According to SevenNet-0+D3(BJ) (machine-learned potential), CsRbSn4Br10 (I422) has a unit cell volume of 1065 Å³ and a number of formula units Z of 2.

At the r2SCAN+U level, LaCoRuO$_{6}$ (P312, #149) shows a volume of the conventional unit cell of 112.9 Å³, a number of formula units Z of 1 and a volume per atom of 12.54 Å³.